Simulation summary

1T-NbSe2 in P-3m1; DFT-LDA; volume of the unit cell (3 atoms) 60.75 Å³; volume per atom 20.25 Å³
C8H7SbS2 in P2_1, monoclinic; rVV10; volume of the unit cell (36 atoms) 477.8 Å³; volume per atom 13.27 Å³
chalcopyrite AgGaSe2 in I-42d; r2SCAN meta-GGA; volume of the unit cell (Z = 4) 398.0 Å³; volume per atom 24.87 Å³
intermetallic AgAu in R-3m, rhombohedral; MS-B86bl; volume of the unit cell (hexagonal axes, 6 atoms) 102.4 Å³
Rb2TeS3 in P21/c; r²SCAN+rVV10; volume of the unit cell (24 atoms) 836.6 Å³
cadmium beryllium mercury telluride CdBe2HgTe4 in I-42m, tetragonal; r2SCAN meta-GGA; volume of the unit cell 456.8 Å³; number of formula units Z 2; volume per atom 28.55 Å³
Ca2SbI in R-3m, rhombohedral; r2SCAN meta-GGA; volume of the unit cell (hexagonal axes) 420.6 Å³; number of formula units Z 3; volume per atom 35.05 Å³
intermetallic MgAl5 in P-6m2, hexagonal; r2SCAN meta-GGA; volume of the unit cell (Z = 1) 101.1 Å³